Computed values

AgSnSeF in P4/nmm by PBEsol -> cell volume V 150.5 Å³, number of atoms in the cell 8